Calculated properties

## BaVN2 (Cmce)
r²SCAN results
K/G: 2.92
speed of longitudinal sound waves: 5.02 km s⁻¹
speed of sound (transverse waves): 2.43 km s⁻¹
vm: 2.74 km s⁻¹
Debye temperature TD: 320 K
theoretical minimum κL: 0.85 W/(m·K)

## zirconium nickel antimonide (Zr3Ni4Sb4) (I-42m)
r²SCAN results
K/G: 1.71
speed of longitudinal sound waves: 5.29 km s⁻¹
speed of sound (transverse waves): 3.03 km s⁻¹
vm: 3.37 km s⁻¹
Debye temperature TD: 369 K
theoretical minimum κL: 0.85 W/(m·K)